Simulation summary

According to PBEsol, Co4NiAl5 [P4/mmm, tetragonal] has a volume per atom of 11.4 Å3/atom.